First-principles data

We ran r²SCAN on Cd3Hg2S2Te3 (space group Imm2) and found that its cell volume is 620.6 Å³, its number of formula units Z is 2 and its volume per atom is 31.03 Å³.

When Sr24Hf5SnO36 (space group P-3) is calculated with r²SCAN0, the cell volume (66 atoms) is 1018 Å³ and the volume per atom is 15.43 Å³.

When C4H14F2N2O10P2U2 (space group P-1) is calculated with r²SCAN+rVV10, the cell volume is 363.6 Å³ and the number of atoms in the cell is 36.

When SrMgFe4O8 (space group P21) is calculated with HSE06, the cell volume (28 atoms) is 406.6 Å³.

When GdCuS2 (space group P21/c) is calculated with r²SCAN+D3, the cell volume (Z = 4) is 296.8 Å³.

We ran r²SCAN+rVV10 on K3SiTe3 (space group C2/m) and found that its cell volume (Z = 4) is 1024 Å³ and its volume per atom is 36.57 Å³.

We ran r²SCAN+SOC on CaNb2Ru3 (space group P4/mmm) and found that its cell volume is 103.5 Å³ and its number of atoms in the cell is 6.

When Y2Pt10Zn3Ga (space group Amm2) is calculated with r²SCAN, the cell volume (32 atoms) is 506.9 Å³ and the volume per atom is 15.84 Å³.

When spinel CoFe2O4 (space group Fd-3m) is calculated with PBEsol (remark: doubtful), the cell volume is 515.2 Å³, the number of atoms in the cell is 56 and the volume per atom is 9.200 Å³.

When GaAl3As4 (space group Pm) is calculated with MACE-MPA-0+D3(BJ) (machine-learned potential), the cell volume is 183.5 Å³ and the number of atoms in the cell is 8.

When La4N2S3 (space group Pnnm) is calculated with r²SCAN+rVV10, the cell volume is 419.4 Å³ and the number of atoms in the cell is 18.

We ran r²SCAN+rVV10 on Cs3As9P2 (space group Pbcn) and found that its cell volume (Z = 4) is 1914 Å³.

When In2S2BrI (space group Pmm2) is calculated with LDA, the cell volume is 160.5 Å³ and the number of formula units Z is 1.

When SrTlO6I (space group P312) is calculated with PBEsol+D3, the cell volume (Z = 1) is 140.0 Å³ and the volume per atom is 15.56 Å³.

When SrAuSi (space group P-6m2) is calculated with r²SCAN, the cell volume (3 atoms) is 73.59 Å³.

We ran PBE on Ho6Sm2Ni5B12 (space group C2/m) and found that its cell volume is 688.0 Å³ and its number of atoms in the cell is 50.

We ran PBEsol on CrMnRuAs (space group F-43m) (remark: doubtful) and found that its cell volume (16 atoms) is 201.7 Å³.

When Al2SeS (space group P-6m2) is calculated with r²SCAN+rVV10, the cell volume is 186.9 Å³, the number of formula units Z is 2 and the volume per atom is 23.36 Å³.

We ran r²SCAN on Ra3SrSn2O6 (space group P-3m1) and found that its cell volume is 253.2 Å³, its number of formula units Z is 1 and its volume per atom is 21.10 Å³.

We ran r²SCAN on CaLaYO4 (space group Pnma) and found that its cell volume (28 atoms) is 409.6 Å³.

When Sc2CuS (space group Cmcm) is calculated with PBEsol, the cell volume is 275.4 Å³ and the number of formula units Z is 4.

We ran PET-OMAD-S (machine-learned potential) on B2 PdAl and found that its cell volume is 28.15 Å³ and its number of atoms in the cell is 2.

We ran PBEsol on NiPtAs4 (space group P21/c) and found that its cell volume (12 atoms) is 200.8 Å³.

We ran PET-OMat-S+D3(BJ) (machine-learned potential) on ZrS3 (space group P21/m) and found that its cell volume is 161.2 Å³ and its number of formula units Z is 2.